DFT results

4H-SnSe₂ (P6₃mc, No. 186) / optB86b-vdW / magnetic moment 0.00 μB per formula unit
RuP3O9 (P-1) / r2SCAN meta-GGA / magnetic moment 0.00 μB per formula unit